Computed values

Q: What does DFT-r2SCAN give for Hf₂GaSb₃(112) surface in P4̄m2, tetragonal?
A: The E_surf is 1.06 J m⁻².

Task: estimate the DFT-r2SCAN result for Ba5Ga in P4/mmm.
Answer: K0 12 GPa

Task: estimate the DFT-r2SCAN result for SrAgZn₂ in R3m, rhombohedral.
Answer: ε2 at 0.5 eV excluding the intraband (Drude) term 33, ε2 at 0.75 eV excluding the intraband (Drude) term 20, ε2 at 1 eV excluding the intraband (Drude) term 16, ε2 at 1.25 eV excluding the intraband (Drude) term 12, ε2 at 1.5 eV excluding the intraband (Drude) term 8.0 and ε2 at 2 eV excluding the intraband (Drude) term 7.4

Task: estimate the r2SCAN+U result for Cs₃Zn₂CoF₉ in R3̄m, rhombohedral.
Answer: local magnetic moment on Co 2.63 μB